First-principles data

## Fe₂NiI₆Br₂ in P3̄, No. 147
HSE06 results
computed least direct gap: 2.15 eV
computed band gap with spin-orbit coupling: 1.48 eV

## FeRbBr₄ in P2₁/m, No. 11
r2SCAN+U+rVV10 results
mean Bader basin volume (Rb): 28.2 Å³
mean Bader basin volume (Fe): 12.3 Å³
mean Bader basin volume (Br): 41.3 Å³

## ThSiO4 in I41/amd, at 300 K
r²SCAN results
cubic forces at classical thermal displacements percent of harmonic: 13
four phonon percent of heat carrying phonons scattering: 4
tunnelling percent of conductivity: 2

## Ag4ZnS3 in Pca21
r2SCAN+rVV10 results
computed least direct gap: 1.08 eV

## IrAl5 in Pmmm, +0.8% biaxial strain in the (010) plane
HISS results
volume: 15 Å³/atom

## ordered Cu₅Sn₀.₅Ge₀.₅ in C2/m, No. 12, 1.5 GPa
HSE06 results
computed band gap: 0.0 eV

## Al₃₇.₁Mg₃.₇O₅₉.₃ glass
r2SCAN+rVV10 results
remark: a learned potential made the glass
electronic dielectric constant: 2.82
static dielectric constant: 9.36

## SbTeSe₃ glass
r2SCAN+rVV10 results
remark: a learned potential made the glass
harmonic heat capacity (100 K): 0.201 J/(g K)
harmonic heat capacity (150 K): 0.228 J/(g K)
harmonic heat capacity (200 K): 0.239 J/(g K)
harmonic heat capacity (250 K): 0.245 J/(g K)
harmonic heat capacity (300 K): 0.248 J/(g K)
harmonic heat capacity (400 K): 0.252 J/(g K)

## BiAsTeSe2 in R3m, electrons
HSE06+SOC results
highest power factor over relaxation time (300 K): 3.3 ×10¹⁰ W/(m K² s)
highest power factor over relaxation time (600 K): 9.5 ×10¹⁰ W/(m K² s)
highest power factor over relaxation time (900 K): 23 ×10¹⁰ W/(m K² s)

## CoZr₃ in Cmcm, No. 63
r²SCAN results
net magnetic moment: 0.0 μB/atom

## GaW₂ in P3̄m1, No. 164
r²SCAN results
density: 15.64 g/cm³
energy above competing phases: 233 meV/atom
cohesive energy: 6.07 eV/atom
states at Fermi level: 0.57 per eV per atom

## layered perovskite Ti₂Ca₃O₇, O vacancy, Wyckoff site 4a, x = 0, y = 0.32, z = 0.55
DD-RSH-CAM results
remark: further charges may be stable
transition level above valence band (+2/+1): 5.28 eV
transition level below conduction band (+2/+1): 0.01 eV
transition level above valence band (+1/0): 5.29 eV
transition level below conduction band (+1/0): 0.00 eV

## anti-Ruddlesden-Popper Ca4Sb2O in I4/mmm, interstitial H, in the growth that favours it most
r2SCAN+rVV10 with HSE06 band edges results
formation energy with Fermi level at valence band top (charge +1): 1.15 eV
formation energy with Fermi level at valence band top (charge -1): 2.22 eV

## V₄Cs₂O₉ in I4̄2d, No. 122
r2SCAN+U results
quadrupole coupling size (V): 9.11 MHz
highest NQR line (V): 1.95 MHz

## V₂InLuO₈ in I4̄m2, No. 119
PBEsol results
static dielectric constant: 14

## NH₄Li₂Be₂F₇ in Pnma, No. 62
r²SCAN results
mean electron effective mass: 0.65 m_e

## YZnPSe in R-3m, on the lattice of YZnPS
HSE06+D3 results
computed smallest direct gap: 1.495 eV

## Al₂MgO₄ glass, Ge at the Al position, site-averaged
r²SCAN results
remark: the same calculation in HSE06 failed its lab check; a learned potential made the glass
transition level above valence band (+1/0): 3.09 eV
transition level above valence band (0/-1): 2.28 eV
transition level above valence band (+1/-1): 2.69 eV

## Ca2FeN2 in C2/m, at 300 K
r²SCAN results
frequency below which heat is carried in 100 nm grains (50%): 101 cm-1
frequency below which heat is carried in 100 nm grains (90%): 212 cm-1

## TiAg2 in P6/mmm
PBEsol+DMFT results
largest lasting moment of a d shell in the paramagnet: 0.361 μB
largest instantaneous moment of a d shell: 1.732 μB
mass enhancement of the quasiparticles: 1.296

## A15 GaV₃ in Pm3̄n, No. 223
SCAN results
spin moment of V: 1.17 μB

## In₂AgAu in P3m1, No. 156
PBEsol results
computed band gap: 0.0 eV

## Si₂₂.₇Al₈.₁Ca₅.₉O₆₃.₄ glass
r2SCAN+rVV10 results
remark: a learned potential made the glass
Cahill-Pohl minimum thermal conductivity at 300 K: 1.1 W/(m K)
Cahill-Pohl minimum thermal conductivity at high temperature: 1.3 W/(m K)
longitudinal speed of sound: 6.06 km/s
transverse speed of sound: 3.53 km/s

## ordered Cd₀.₂₅Zn₀.₇₅Se in P4̄m2, No. 115
r2SCAN+rVV10 results
hole mass (in the ab plane): 0.63 m_e
hole mass (along c): 0.75 m_e

## Ta₂BiInO₈ in P1̄, No. 2, (001) biaxial strain, ε = +0.8%
HSE06 results
computed band gap: 4.4 eV

## Zn₂₀.₃Ga₁₃.₂In₁₀.₆O₅₅.₉ glass
r²SCAN results
remark: a learned potential made the glass
static dielectric constant: 13.6

## monoclinic magnesium tungstate (010) on a cubic lithium sulfide (111) substrate
r2SCAN+rVV10 with HSE06 band edges results
valence offset (film less substrate): -2.93 eV
conduction offset (film less substrate): -2.44 eV

## Co₃W in I4/mmm, No. 139
r2SCAN+SOC results
magnetic anisotropy constant: -0.72 MJ/m³
magnetic anisotropy energy: -0.10 meV per magnetic atom

## La₂BaS₄ in Pnma, No. 62
r2SCAN+rVV10 results
remark: without LO-TO splitting
highest zone-center phonon frequency: 304 cm-1

## W₂Li₂O₇ in P1̄, No. 2, Li vacancy, on the 2i (0.31, 0.24, 0.4) site
r2SCAN with HSE06 band edges results
emission width at 300 K (electron capture at charge 0): 0.71 eV

## zirconium in ruthenium
r²SCAN results
slope of the stacking-fault energy: -28.815 mJ/m² per at.%
stacking-fault energy of the pure metal: 702.062 mJ/m²
volume added per dissolved atom: 6.850 Å³

## Cu₂SCl in Pmn2₁, No. 31
r²SCAN results
density: 4.32 g/cm³
cohesive energy: 3.47 eV/atom
states at Fermi level: 0.658 per eV per atom